* tetragonal BaMg2AgSi (barium magnesium silver silicide) [I4mm, no. 107]: r2SCAN-L (remark: doubtful: it includes the strain energy of another functional's geometry) heat of formation -0.31 eV atom⁻¹
* orthorhombic Y-Zn-Al compound YZn2Al [Cmcm, no. 63]: DFT (r2SCAN) heat of formation -0.40 eV atom⁻¹